formula, symmetry, functional, calculated absorption edge offset above E_g [eV], "E_onset (direct absorption, α = 10/μm) [eV]", absorption coefficient at 589 nm from direct transitions [per μm], ideal PCE at 0.5 μm absorber thickness (direct transitions only) [%]
Na3Y2NpSe6, C2/m, r²SCAN+rVV10 shifted to the HSE06 gap, 0.20, 2.63, 0.00, 16.6